Formula; Space group; Functional; Result
Hf2AlSi2 (hafnium aluminum silicide); Immm, no. 71; r2SCAN+rVV10; "volume of the conventional unit cell 164.8 Å³; number of atoms in the cell 10"
Ti2NbAu; Fm-3m; HISS+SOC; volume of the conventional unit cell (16 atoms) 259.8 Å³
KSeH; R3m, no. 160; r2SCAN+rVV10; "volume of the conventional unit cell (hexagonal axes, 9 atoms) 223.8 Å³; volume per atom 24.87 Å³"
LaThIrPt5Ga; Cm; r2SCAN; "volume of the conventional unit cell 339.5 Å³; number of formula units Z 2"
Y2WN4 (yttrium tungsten nitride); Pnma, no. 62; r2SCAN; "volume of the conventional unit cell 431.8 Å³; number of atoms in the cell 28"
BaAl4Se7 (barium aluminum selenide); Pc, no. 7; SCAN; "volume of the conventional unit cell 638.2 Å³; number of formula units Z 2"
Sc3Ru5Si (scandium ruthenium silicide); R-3m, no. 166; r2SCAN; volume of the conventional unit cell (hexagonal axes, Z = 6) 858.1 Å³
intermetallic Mg3ZrHg5; R3m, no. 160; r2SCAN+rVV10; "volume of the conventional unit cell (hexagonal axes) 584.3 Å³; number of formula units Z 3"